When As1 Se2 (space group C2/m) is calculated with HSE06 + SOC, the S (undoped, τ ∝ 1/DOS, 600 K) is -797 μV K⁻¹ and the S (undoped, τ ∝ 1/DOS, 900 K) is -511 μV K⁻¹.

We ran r2SCAN+rVV10 on tetragonal Si3Ge (112) [diamond structure (110)] covered by cubic SiC2N4 (110) and found that its shortest distance across the interface is 1.72 Å.

When Br4 Sn1 Sr1 (space group C2/m) is calculated with r2SCAN+rVV10, the average Bader charge of Sr is 1.58 e, the average Bader charge of Sn is 1.19 e and the average Bader charge of Br is -0.69 e.

We ran r2SCAN+rVV10 on P6/mmm VB2(10-12) on P-4m2 HgCdTe2(001) [zincblende (100)] (remark: this method failed a lab check: work of separation) and found that its interface separation energy is 1.65 J/m^2.